According to r2SCAN+U, NiCo2Ti3(PO4)6 [R3] has a magnetization of 0.11 T. At the r2SCAN level, Sc2HfSi2 [P4/mbm] shows a magnetization of 0.058 T and a spin polarisation at the Fermi level of -16 %.